1. rock-salt scandium arsenide (space group Fm-3m), +2.4% biaxial strain in the (001) plane, other dimensions held: GGA-PBEsol bulk resistivity × MFP, c direction 39.26 10⁻¹⁶ Ω m², energy relative to the unstrained structure 16.08 meV atom⁻¹, average of the two in-plane principal stresses (tension taken as positive) 5.091 GPa
2. trigonal Pd2AuSbSn (space group P3m1): r²SCAN bulk resistivity × MFP, c direction 14.74 10⁻¹⁶ Ω m²